DFT-r2SCAN run on RuSc2Ge2 (space group P4/mbm) finished: quadrupole coupling size (Ru) = 49.5 MHz, highest NQR line (Ru) = 14.9 MHz, field gradient Vzz (Ge) = 7.86 ×10²¹ V/m², field gradient's asymmetry (Ge) = 0.16, quadrupole coupling size (Ge) = 37.2 MHz, highest NQR line (Ge) = 6.19 MHz
r2SCAN+D3(BJ) run on AlIn3P3As (space group Cm), under biaxial strain of +2.4% in the (010) plane finished: hole mass (harmonic mean over directions) = 0.190 m_e
r2SCAN+U run on Ti4Ca4O11 (space group P1) finished: mean phonon frequency (Ca) = 200 cm-1, mean phonon frequency (Ti) = 300 cm-1, mean phonon frequency (O) = 397 cm-1
r2SCAN+rVV10 run on SrBi2Ta2O9(100) [Cmc2_1] on an AgAuF4(100) [I4/mcm] substrate finished: work of separation = 1.11 J/m², shortest distance across = 2.36 Å, interface dipole = 0.20 eV
r2SCAN with HSE06 band edges run on crystalline Pt3Nb on amorphous HfO2 (remark: a learned potential made the glass; doubtful) finished: hole barrier = 3.342 eV
DFT-r2SCAN run on AuPd2Co (space group P4/mmm) finished: mean Bader basin volume (Co) = 10.8 Å³, mean Bader basin volume (Pd) = 15.4 Å³, mean Bader basin volume (Au) = 17.2 Å³
DFT-r2SCAN run on CuRhSnS4 (space group Imma) finished: electron mass (along b) = 0.45 m_e, electron mass (along a) = 0.50 m_e, electron mass (along c) = 0.53 m_e
DFT-r2SCAN run on Al2CaGe2O8 (space group P-3), calculated at 600 K finished: median free path (heat carriers) = 21 nm, median speed (heat carriers) = 3.2 km/s, median lifetime (heat carriers) = 5.2 ps
r2SCAN+rVV10 run on C40 TaSi2 (space group P6_222) finished: energy of formation = -0.49 eV per atom [lab value: formation enthalpy -119.3 kJ/mol (hexagonal)]
MACE-MPA-0 (machine-learned potential) run on Pt3RhBa8 (space group R-3m), V(Ba) (q = 0) (next to 2 Pt and 1 Rh), 24-atom simulation cell, with respect to the elemental phases finished: defect formation energy = 2.17 eV
DFT-PBEsol run on Zn4CuPd (space group C2/m) finished: lowest optical phonon at the zone centre (negative if imaginary) = 81.17 cm⁻¹, electron-phonon coupling constant λ = 0.359, electrons' mean free path at 300 K = 13.35 nm
DFT-r2SCAN run on Ca4HoO(BO3)3 (space group Cm), at 300 K finished: frequency below which heat is carried (50%) = 71 cm-1, frequency below which heat is carried (90%) = 278 cm-1
MEAM (force field) run on FeMn2 (space group C2/c) finished: lowest optical phonon at the zone centre (negative if imaginary) = 117.2 cm⁻¹
DFT-r2SCAN run on Pb3Na6P4S16 (space group R3m) finished: mean Bader basin volume (Na) = 10.2 Å³, mean Bader basin volume (Pb) = 25.2 Å³, mean Bader basin volume (P) = 10.3 Å³, mean Bader basin volume (S) = 31.4 Å³
DFT-r2SCAN run on TiCuO3 (space group P-1) finished: calculated band gap = 1.19 eV
DFT-HSE06 run on NbWTa2P4 (space group P-6m2) (remark: doubtful: it includes the strain energy of another functional's geometry) finished: energy of formation = -0.95 eV per atom